DFT results

Ta5Te4 (space group I4/m, tetragonal) by MACE-MPA-0 (machine-learned potential) -> unit-cell volume 395.3 Å³, number of atoms in the cell 18
LaTaO4 (space group P2/c) by HSE06 -> unit-cell volume (Z = 2) 164.9 Å³
Fe2Cl13 (space group P-1) by r2SCAN+U+rVV10 -> unit-cell volume 414.6 Å³, number of formula units Z 1
TiTaSi4 (space group Amm2, orthorhombic) by PBEsol -> unit-cell volume (Z = 2) 171.7 Å³
Fe3RuSi4 (space group Cmmm, orthorhombic) by r²SCAN -> unit-cell volume (16 atoms) 172.8 Å³
Hf6SiAs2 (space group P-6, hexagonal) by r²SCAN -> unit-cell volume (9 atoms) 170.8 Å³
Ti3NiSi4 (space group Pm) by AM05 -> unit-cell volume 109.1 Å³, number of atoms in the cell 8
Y5Fe2O12 (space group C2/m, monoclinic) by r2SCAN+U -> unit-cell volume (Z = 2) 481.1 Å³
PbRu2SnO6 (space group P4/mmm, tetragonal) by SevenNet-0 (machine-learned potential) -> unit-cell volume 126.3 Å³, number of formula units Z 1, volume per atom 12.63 Å³
Ra2Zn4AsP3 (space group Amm2, orthorhombic) by r²SCAN -> unit-cell volume 451.7 Å³, number of atoms in the cell 20
NaAlTe2 (space group I4/mcm, tetragonal) by SCAN -> unit-cell volume 465.3 Å³, number of atoms in the cell 16
Fe (space group Fm-3m, cubic) by PBE (remark: doubtful) -> unit-cell volume (4 atoms) 41.10 Å³